DFT results

| Crystal | Space group | Case | Method | Remark | Result |
|---|---|---|---|---|---|
| ZrTl₂I₄Br₂ | C2/m | - | r2SCAN+rVV10 shifted to the HSE06 gap | - | n(589 nm) at 20° from the a axis 2.46; refractive index along the b axis at 589 nm 2.56; n (λ = 589 nm, E at 18° to c) 2.61 |
| barium iridium antimonide BaIrSb₂ | Cmcm | - | r2SCAN+rVV10 | - | interband imaginary permittivity ε″ at 0.5 eV 39; interband imaginary permittivity ε″ at 0.75 eV 34; interband imaginary permittivity ε″ at 1 eV 26; interband imaginary permittivity ε″ at 1.25 eV 17; interband imaginary permittivity ε″ at 1.5 eV 15; interband imaginary permittivity ε″ at 2 eV 13 |
| Ba2LaNpS6 | P21/c | - | r2SCAN+rVV10 | - | principal component of the electric field gradient at the barium site -5.05 ×10²¹ V/m²; η of the EFG at Ba 0.24; absolute value of the nuclear quadrupole coupling constant of barium 28.8 MHz; position of the highest-frequency peak in the barium NQR spectrum 14.5 MHz; principal component of the electric field gradient at the lanthanum site 2.10 ×10²¹ V/m²; η of the EFG at La 0.89 |
| Ta-Mn-Cu-Pt compound Ta₂MnCuPt₁₂ | I4/mmm | - | SevenNet-0 (machine-learned potential) | - | modulus of rigidity (Hill average) 47.20 GPa; Young's modulus (Voigt–Reuss–Hill average) 132.7 GPa; maximum phonon frequency at Γ (simulation cell) 163.4 cm^-1; ΔH_mix relative to TaMnPt₆ (P4/mmm) and TaCuPt₆ (P4/mmm) -0.980 meV/atom; Poisson's ratio (Voigt–Reuss–Hill average) 0.405; aggregate compressional wave velocity V_P 3.965 km s⁻¹ |
| BaLaMn2S5 | P4/mmm | - | r²SCAN | - | fractional change in magnetic moment per fractional change in volume 0.30; B 59.3 GPa |
| Ba2Al2O5 | Imma | O vacancy | DD-RSH-CAM | further charges may be stable; The perfect crystal gains by a distortion that a defect or a carrier set off in another calculation, so it is probably unstable at 0 K, and these numbers are for the undistorted form; From another starting structure this defect rearranged the whole cell, so a lower form exists, its energies are upper limits, and its levels may be wrong | transition level ε(2+/+) measured from the VBM 2.82 eV; transition level ε(2+/+) measured down from the CBM 2.78 eV; transition level ε(+/0) measured from the VBM 3.25 eV; transition level ε(+/0) measured down from the CBM 2.35 eV |
| CrCl2 | P21/c | - | r2SCAN+U | - | absolute value of the nuclear quadrupole coupling constant of chlorine 19.0 MHz; position of the highest-frequency peak in the chlorine NQR spectrum 9.49 MHz |
| C₂₈F₁₄S₂ | P1̄ | - | r²SCAN | doubtful: it includes the strain energy of another functional's geometry | E_form -0.57 eV per atom |
| CaBi2RuO8 | P2/m | - | r²SCAN | - | average phonon frequency 309 cm^-1; θ_D (from mean phonon frequency) 593 K; widest gap in the phonon density of states 35 cm^-1; zero-point energy (ZPE) 57.5 meV/atom; specific heat at constant volume at 298 K 0.353 J/g·K |
| lithium platinum scandium iodide LiPtSc₆I₁₂ | R3̄ | (112̄0) surface | r2SCAN+rVV10 | - | specific surface energy 0.23 J/m^2 |
| Sr2RhIrZn6 | R-3m | - | r²SCAN | - | partial DOS of Sr 4d states at E_F per eV and Sr atom 0.54; partial DOS of Rh 4d states at E_F per eV and Rh atom 0.20; partial DOS of Ir 5d states at E_F per eV and Ir atom 0.25; partial DOS of Zn 3d states at E_F per eV and Zn atom 0.009 |
| Sc-Co-Ga compound Sc₅CoGa₄ | P4/mmm | -3% biaxial strain in the (001) plane | vdW-DF2 | - | density of states N(E) averaged over approximately E_F ± 0.2 eV 0.493 states/eV per atom; spin polarization P close to the Fermi level -1.09 %; maximum local spin moment 0.768 μ_B |
| ZrTa2Al4 | I4/mmm | - | rev-vdW-DF2 | doubtful: the average over energy may be far from the value at the Fermi level itself, and can even change the other way | density of states N(E) averaged over approximately E_F ± 0.2 eV 0.329 states/eV per atom |
| calcium copper antimonide CaCu₂Sb₂ | P4/nmm | - | r²SCAN | - | theoretical band gap 0.00 eV |
| Al₄SiC₄ | Pnma | - | MPB, on r2SCAN with the gap of HSE06 | the shortest wavelength that was tried | lower wavelength bound of a waveguide's anomalous-dispersion regime 676 nm |
| amorphous Al₂O₃-SiO₂ (molar ratio 47.1:52.9) | - | - | r2SCAN+rVV10 | a learned potential made the glass; this method failed its lab check; its conductivities tend to be low | k_AF (T = 300 K) 1.15 W/mK; thermal diffusivity (300 K) 0.532 mm²/s |
| Ca-Ag-Al compound CaAg₇Al₅ | Imm2 | - | r²SCAN | - | principal component of the electric field gradient at the calcium site 0.49 ×10²¹ V/m²; η of the EFG at Ca 0.02; absolute value of the nuclear quadrupole coupling constant of calcium 0.479 MHz; position of the highest-frequency peak in the calcium NQR spectrum 0.103 MHz |
| lanthanum nickel palladium arsenide LaNiPdAs₂ | I4̄m2 | +0.5% biaxial strain in the (110) plane | rMS-RPBEl | - | density of states N(E) averaged over approximately E_F ± 0.2 eV 0.395 states/eV per atom; E(ε) − E(0) 0.398 meV/atom; mean in-plane stress σ_∥ (positive = tensile) 0.701 GPa |
| strontium oxide | - | (10-11) film, about 15 Å thick, with Se for the outermost O | HSE06 | - | conduction band minimum below the vacuum level 5.19 eV |
| Hf2Pt9In | P4/mmm | - | OFR2 | - | theoretical band gap 0.00 eV |
| HfCoPdZn | F-43m | - | r²SCAN | - | 5d orbital population per Hf atom (occupied states) 3.3; band center ε_5d − E_F of occupied Hf states -2.68 eV; 3d orbital population per Co atom (occupied states) 7.8; band center ε_3d − E_F of occupied Co states -2.12 eV; 4d orbital population per Pd atom (occupied states) 9.2; band center ε_4d − E_F of occupied Pd states -4.03 eV |
| Co2AgCuAl6 | P3m1 | at 6 GPa | PBEsol | - | theoretical band gap 0.00 eV |
| radium iridium oxide Ra₃IrO₆ | C2/m | - | r²SCAN | - | ⟨V_Bader⟩(Ra) 27.1 Å3; ⟨V_Bader⟩(Ir) 10.6 Å3; ⟨V_Bader⟩(O) 14.6 Å3 |
| NaLi3Be2S4 | Cm | at 4 GPa | HSE06 | without LO-TO splitting | ω_max(Γ) 643 cm^-1 |